We ran r2SCAN on Sn-119 Moessbauer spectrometry of ZrSnF$_{6}$ (zirconium tin fluoride) in Fm$\bar{3}$m, no. 225 and found that its isomer shift against CaSnO3 or SnO2 (Sn) is 4.71 mm/s and its quadrupole splitting (Sn) is 0.00 mm/s.
We ran r2SCAN+rVV10 on Sn-119 Moessbauer spectrometry of Sr$_{2}$SnSbSe$_{5}$ in Cmc2$_{1}$, no. 36 and found that its isomer shift against CaSnO3 or SnO2 (Sn) is 2.39 mm/s, its quadrupole splitting (Sn) is 0.80 mm/s, its field gradient Vzz (Sn) is -8.90 ×10²¹ V/m² and its field gradient's asymmetry (Sn) is 0.71.
When Sn-119 Moessbauer spectrometry of intermetallic Y$_{4}$Co$_{7}$Sn$_{6}$ in Im$\bar{3}$m, no. 229 is calculated with r2SCAN, the isomer shift against CaSnO3 or SnO2 (Sn) is 1.77 mm/s.
When Sn-119 Moessbauer spectrometry of BaSnS$_{2}$ (barium tin sulfide) in P2$_{1}$/c, no. 14 is calculated with r2SCAN+rVV10, the isomer shift against CaSnO3 or SnO2 (Sn) is 2.86 mm/s, the quadrupole splitting (Sn) is 1.57 mm/s, the field gradient Vzz (Sn) is -18.6 ×10²¹ V/m² and the field gradient's asymmetry (Sn) is 0.32.